Calculated properties

Q: What does DFT-r2SCAN give for HfNbTa2Ge2 in Cmcm?
A: The lattice parameter a is 5.415 angstrom, the lattice constant b is 14.51 angstrom, the cell length c is 5.418 angstrom, the density is 12.14 g/cm³, the mean nearest-neighbour (NN) spacing is 2.717 angstrom and the minimum first-shell coordination distance d$_{min}$ of Hf is 2.724 angstrom.